First-principles data

r2SCAN meta-GGA predicts that Au₃PdBa₄ [Pmm2] has a states at the Fermi level of 0.69 per eV per atom.
PET-OMat-S (machine-learned potential) gives Zn₂BeNiS₄ [I4̄2m] (remark: without LO-TO splitting) a top optical phonon of 493 cm⁻¹.
r2SCAN meta-GGA gives Ga₅FeLa₃ [P6̄2m] a largest spin moment within a sphere of 2.75 μB.
r2SCAN meta-GGA predicts that Mn₂GeSe₄ olivine (at T = 600 K) has a lattice thermal conductivity within one 100 nm grain (a) of 0.64 W/(m K), a lattice thermal conductivity within one 100 nm grain (b) of 0.81 W/(m K) and a lattice thermal conductivity within one 100 nm grain (c) of 1.0 W/(m K).